- Ni5GaAs [P4/mmm]: r2SCAN net magnetic moment 0.00 μB/formula unit
- Na₃Mn₂Cl₈ [C2/c]: r²SCAN+U (remark: the magnetic order is undecided) net magnetic moment 9.00 μB/formula unit
- BiSi₂O₄ [P-1]: r²SCAN+rVV10 net magnetic moment 0.00 μB per formula unit
- MnPtCoAl [F-43m]: r2SCAN total magnetic moment 5.02 μB per formula unit
- CrAlF6 [R-3]: PBEsol total spin moment per formula unit 3.00 μB
- ZrRh₃B [Pm-3m]: r²SCAN+rVV10 net moment per formula unit 0.00 μB
- BaSbO₃ [Fm-3m]: r2SCAN total magnetic moment 0.00 μB per formula unit
- Bi₂(SO₄)₃ [R-3]: r2SCAN total magnetic moment 0.00 μB per formula unit
- Hf₂GaSb₃ [P-4m2]: rev-vdW-DF2 net moment 0.00 μB/formula unit
- Pd4Cu [I4/m]: r2SCAN magnetic moment 1.23 μB per formula unit
- Hf₄Ta₃Mo₄Os [C2/m]: r2SCAN total magnetic moment 0.00 μB per formula unit
- PuIr₃B₂ [P6/mmm]: r2SCAN (remark: other calculations of this phase find no net moment) total spin moment per formula unit 5.23 μB
- Gd2Fe14Zn3C2 [C2/m]: PBE+U (remark: another spin order may be lower) total magnetic moment per formula unit 12.75 Bohr magnetons
- Ag₃Sb [I-43m]: r2SCAN net magnetic moment 0.00 μB per formula unit
- LaWSbO₆ [P2₁/c]: r2SCAN total magnetic moment 0.00 μB/formula unit
- Na3Ca2WO6 [C2/m]: r²SCAN+U total magnetic moment 0.00 μB/formula unit